Simulation summary

DFT (PBEsol) run on Sr₂Ag₃AlSn₄ (P4̄m2), neutral Ag on the Sn site (AgSn) (site 1 of 3), 30-atom cell finished: density of electronic states g(E) within roughly 0.4 eV on either side of the Fermi level = 0.306 states/eV per atom
N12 run on YPdGe₂ (P2₁/m), Hf atom occupying an Y lattice site (HfY), 1 in 8 finished: density of electronic states g(E) within roughly 0.4 eV on either side of the Fermi level = 0.375 states/eV per atom